Computed values

Crystal  Space group  Theory  Result
hafnium beryllium nitride (Hf3BeN)  Cmcm, orthorhombic  r2SCAN  cell volume V (20 atoms) 307.6 Å³
zircon (ZrSiO4)  -  LDA  cell volume V 255.3 Å³; number of atoms in the cell 24
Nb-Au-Sn compound NbAuSn2  P21/m, monoclinic  r2SCAN  cell volume V (72 atoms) 1580 Å³
CdIMgP  P3m1, trigonal  LDA  cell volume V 117.3 Å³; number of formula units Z 1